First-principles data

- In2Sr3Ge (010) surface (space group #63), outermost layer Sr, subsurface 2 Sr: r2SCAN E_surf 0.39 J/m2
- MnMgP (100) surface (space group #129), 3.7 Å thin film: LDA (remark: doubtful: it includes the strain energy of another functional's geometry) E_surf 1.85 J/m2
- Cr16NiBeCd6S32 (001) surface (space group #8): r2SCAN (remark: may be polar) E_surf 0.99 J/m2
- BiRu2Y5 (001) surface (space group #140): r2SCAN E_surf 0.64 J/m2